{"formula": "Cs2MnV2O6Br2", "sg": "Cmm2", "xc": "r²SCAN+U and HSE06", "strongest infrared line [cm-1]": 690, "strongest infrared line's intensity [km/mol]": 3280, "total infrared intensity [km/mol]": 8363, "highest polar longitudinal frequency [cm-1]": 1020}
{"formula": "Cs2CdV2O6Cl2", "sg": "Cm", "xc": "r2SCAN meta-GGA", "strongest infrared line [cm-1]": 691, "strongest infrared line's intensity [km/mol]": 3048, "total infrared intensity [km/mol]": 7824, "highest polar longitudinal frequency [cm-1]": 1017}
{"formula": "KNd2NbO6", "sg": "#12", "xc": "r2SCAN meta-GGA", "strongest infrared line [cm-1]": 322, "strongest infrared line's intensity [km/mol]": 977, "total infrared intensity [km/mol]": 8386, "highest polar longitudinal frequency [cm-1]": 843}
{"formula": "Mg2OSe", "sg": "Pmmn", "xc": "r2SCAN meta-GGA", "strongest infrared line [cm-1]": 478, "strongest infrared line's intensity [km/mol]": 685, "total infrared intensity [km/mol]": 2521, "highest polar longitudinal frequency [cm-1]": 617}